compound & symmetry & method & result \\
\hline
AgSeF5 & Cc & DFT (r2SCAN) & elastic constant (C44) 4.2 GPa; elastic constant (C55) 9.5 GPa; elastic constant (C66) 4.5 GPa; elastic constant (C15) 7.8 GPa; elastic constant (C25) -0.2 GPa; elastic constant (C35) 1.9 GPa \\
Sr$_2$TiWO$_6$ & P$\bar{1}$ & r2SCAN+U & elastic constant (C11) 301 GPa; elastic constant (C12) 98.9 GPa; elastic constant (C13) 135 GPa; elastic constant (C22) 295 GPa; elastic constant (C23) 139 GPa; elastic constant (C33) 301 GPa \\
CuAgAu$_4$ & C2/m & DFT (r2SCAN) & elastic constant (C11) 178 GPa; elastic constant (C12) 139 GPa; elastic constant (C13) 119 GPa; elastic constant (C22) 158 GPa; elastic constant (C23) 134 GPa; elastic constant (C33) 182 GPa \\
spinel Sn$_3$N$_4$ & - & DFT (r2SCAN) & elastic constant (C11) 282 GPa; elastic constant (C12) 140 GPa; elastic constant (C44) 141 GPa \\